Computed values

DFT (r2SCAN) gives LiCa₃Sb₂H [Pnma, #62] a field gradient Vzz (Li) of 0.144 ×10²¹ V/m², a field gradient's asymmetry (Li) of 0.39, a quadrupole coupling size (Li) of 0.140 MHz, a highest NQR line (Li) of 0.072 MHz, a field gradient Vzz (H) of 0.046 ×10²¹ V/m² and a field gradient's asymmetry (H) of 0.82.

DFT (r2SCAN) predicts that La₈CoRh₂Pd [P2/m, #10] has a field gradient Vzz (Pd) of 11.8 ×10²¹ V/m², a field gradient's asymmetry (Pd) of 0.85, a quadrupole coupling size (Pd) of 188 MHz and a highest NQR line (Pd) of 51.0 MHz.